DFT results

formula  symmetry  method  result
Cu2CeKF8  I422, #97  r2SCAN+U  mean K Bader volume 17.5 Å3; mean Ce Bader volume 16.4 Å3; mean Cu Bader volume 11.3 Å3; mean F Bader volume 14.4 Å3
RbMnSbCl6  P312  r2SCAN+U+rVV10  mean Rb Bader volume 29.0 Å3; mean Mn Bader volume 11.4 Å3; mean Sb Bader volume 18.7 Å3; mean Cl Bader volume 33.9 Å3
Ti8NiCu3S16  R3m, #160  DFT-r2SCAN  mean Cu Bader volume 13.2 Å3; mean Ni Bader volume 12.8 Å3; mean Ti Bader volume 9.1 Å3; mean S Bader volume 23.0 Å3
IrNi2  C2/m, #12  DFT-r2SCAN  mean Ni Bader volume 10.2 Å3; mean Ir Bader volume 15.5 Å3
La3NTe3  C2/m, #12  r2SCAN+rVV10  mean La Bader volume 23.2 Å3; mean N Bader volume 16.9 Å3; mean Te Bader volume 44.7 Å3
OsZrNa2O6  Fm-3m, #225  DFT-r2SCAN  mean Na Bader volume 9.0 Å3; mean Zr Bader volume 9.9 Å3; mean Os Bader volume 9.7 Å3; mean O Bader volume 14.4 Å3
Ta5Sr3O15  P4/mbm, #127  DFT-r2SCAN  mean Sr Bader volume 17.1 Å3; mean Ta Bader volume 9.1 Å3; mean O Bader volume 14.0 Å3
RbK2ScV2O8  P-3m1  DFT-r2SCAN  mean Rb Bader volume 25.6 Å3; mean K Bader volume 18.1 Å3; mean Sc Bader volume 8.4 Å3; mean V Bader volume 7.5 Å3; mean O Bader volume 16.5 Å3
PtPd3Sr4  Pmm2, #25  DFT-r2SCAN  mean Sr Bader volume 20.5 Å3; mean Pd Bader volume 32.8 Å3; mean Pt Bader volume 34.8 Å3
IrTiHf  Imma, #74  DFT-r2SCAN  mean Hf Bader volume 15.3 Å3; mean Ti Bader volume 11.7 Å3; mean Ir Bader volume 24.5 Å3
Zn2BiLi3O6  C2/m, #12  DFT-r2SCAN  mean Li Bader volume 3.1 Å3; mean Bi Bader volume 11.9 Å3; mean Zn Bader volume 8.7 Å3; mean O Bader volume 13.6 Å3
ZnRh3La2Si4  P-4m2, #115  DFT-r2SCAN  mean La Bader volume 20.2 Å3; mean Rh Bader volume 20.7 Å3; mean Zn Bader volume 14.4 Å3; mean Si Bader volume 15.4 Å3
BaZnCl4  Pnna  r2SCAN+rVV10  mean Ba Bader volume 26.2 Å3; mean Zn Bader volume 12.2 Å3; mean Cl Bader volume 32.2 Å3
SnMnLaSrO6  P1, #1  r2SCAN+U  mean Sr Bader volume 15.7 Å3; mean La Bader volume 17.9 Å3; mean Mn Bader volume 7.8 Å3; mean Sn Bader volume 9.6 Å3; mean O Bader volume 12.9 Å3
ReUB4  Cmmm, #65  DFT-r2SCAN  mean U Bader volume 16.6 Å3; mean Re Bader volume 13.9 Å3; mean B Bader volume 7.8 Å3
Sn2InMg2  P4/mbm, #127  DFT-r2SCAN  mean Mg Bader volume 7.8 Å3; mean In Bader volume 29.4 Å3; mean Sn Bader volume 40.2 Å3
AlPd5Mg4  P4/mmm, #123  DFT-r2SCAN  mean Mg Bader volume 5.6 Å3; mean Pd Bader volume 25.1 Å3; mean Al Bader volume 6.3 Å3
CuTl2AsO4  P21/c, #14  DFT-r2SCAN  mean Tl Bader volume 28.6 Å3; mean Cu Bader volume 13.9 Å3; mean As Bader volume 7.8 Å3; mean O Bader volume 14.9 Å3
Al7Zr  Fm-3m, #225  DFT-r2SCAN  mean Zr Bader volume 16.2 Å3; mean Al Bader volume 16.9 Å3
Nb3Ti13  Amm2, #38  DFT-r2SCAN  mean Ti Bader volume 16.2 Å3; mean Nb Bader volume 24.2 Å3
Ba4PtAu2  C2/m  DFT-r2SCAN  mean Ba Bader volume 36.6 Å3; mean Pt Bader volume 43.9 Å3; mean Au Bader volume 46.2 Å3
LaRhCuGa2  I-4m2  DFT-r2SCAN  mean La Bader volume 22.0 Å3; mean Rh Bader volume 21.2 Å3; mean Cu Bader volume 15.9 Å3; mean Ga Bader volume 17.4 Å3
KBBF (KBe2(BO3)F2)  R-3c, #167  DFT-r2SCAN  mean K Bader volume 20.1 Å3; mean Be Bader volume 1.3 Å3; mean B Bader volume 1.7 Å3; mean O Bader volume 15.2 Å3; mean F Bader volume 17.2 Å3
SRO (SrRuO3)  Cmcm, #63  DFT-r2SCAN  mean Sr Bader volume 14.7 Å3; mean Ru Bader volume 11.0 Å3; mean O Bader volume 11.7 Å3
V2YLaO8  I-4m2, #119  DFT-r2SCAN  mean La Bader volume 17.2 Å3; mean Y Bader volume 12.5 Å3; mean V Bader volume 7.5 Å3; mean O Bader volume 15.8 Å3
TiHf2ScP4  P2/m, #10  DFT-r2SCAN  mean Sc Bader volume 10.2 Å3; mean Hf Bader volume 13.1 Å3; mean Ti Bader volume 10.3 Å3; mean P Bader volume 23.3 Å3
Sc2O5Se  P21/c, #14  DFT-r2SCAN  mean Sc Bader volume 8.6 Å3; mean Se Bader volume 15.7 Å3; mean O Bader volume 14.9 Å3
ReSi2O3(PO4)3  P-1  DFT-r2SCAN  mean Re Bader volume 9.1 Å3; mean Si Bader volume 2.6 Å3; mean P Bader volume 2.6 Å3; mean O Bader volume 15.3 Å3
C4H8BF4LiO  P21/c, #14  r2SCAN+rVV10  mean Li Bader volume 3.0 Å3; mean H Bader volume 6.6 Å3; mean B Bader volume 1.0 Å3; mean C Bader volume 8.3 Å3; mean O Bader volume 13.3 Å3; mean F Bader volume 16.1 Å3
V6Ca10O25  P-6, #174  DFT-r2SCAN  mean Ca Bader volume 12.6 Å3; mean V Bader volume 7.4 Å3; mean O Bader volume 16.4 Å3
PdZnSrF6  P312, #149  DFT-r2SCAN  mean Sr Bader volume 17.8 Å3; mean Zn Bader volume 8.5 Å3; mean Pd Bader volume 15.2 Å3; mean F Bader volume 15.6 Å3
WMo2Te2Se2S2  P3m1  r2SCAN+rVV10  mean W Bader volume 13.6 Å3; mean Mo Bader volume 14.5 Å3; mean Te Bader volume 29.1 Å3; mean Se Bader volume 24.3 Å3; mean S Bader volume 23.8 Å3